## CuNb₂Se₆ [C2/m]
r2SCAN+rVV10 results
energy cost of exfoliation per unit area (ΔE_exf): 22.1 meV/Å²
energy of exfoliation: 78 meV per atom
Fermi-level DOS of the isolated layer: 0.51 per eV per atom
monolayer WF: 5.24 eV
geometric thickness of one layer (without vdW radii): 3.86 angstrom

## Cr₂PtN [Pmmn]
DFT (r2SCAN) results
DOS at E_F: 0.37 per eV per atom

## PdGa₃Sn [P2₁/m]
DFT (r2SCAN) results
unscreened Drude plasma energy: 5.95 eV
minimum unscreened plasma energy over polarizations: 4.71 eV
energy of the lowest plasmon mode: 14.11 eV
Q_LSP (−ε′/ε″) at 633 nm: 0.65
fraction of incident sunlight absorbed by an opaque specimen: 24 %
daylight transmittance of a 10 nm film: 10 %

## Mn5Si3-type Ti₅Si₃, (0001) surface, outermost layer half a layer of Ti, subsurface Ti₃Si₃
DFT (r2SCAN) results
change in distance of the outermost Ti atoms from the slab midplane on relaxation: -0.07 angstrom

## Zr2Pd2Cu2GaAl [P-4m2]
DFT (r2SCAN) results
bulk modulus: 151 GPa

## Pd₃ZnIn₂ [P4/mmm]
DFT (r2SCAN) results
PDOS(E_F) of palladium 4d orbitals per eV per atom of Pd: 0.21
PDOS(E_F) of zinc 3d orbitals per eV per atom of Zn: 0.008
PDOS(E_F) of indium 5s orbitals per eV per atom of In: 0.080
PDOS(E_F) of indium 5p orbitals per eV per atom of In: 0.32

## Cu₂GaAlTe₄ [I4̄], at T = 300 K
r2SCAN+rVV10 results
κ_L along a: 12 W/mK
b-axis lattice thermal conductivity: 12 W/mK
c-axis lattice thermal conductivity: 12 W/mK

## ordered Sn₀.₅Ge₀.₅O₂ [Cmmm]
hybrid DFT (HSE06) results
magnetic moment: 0.00 μB per atom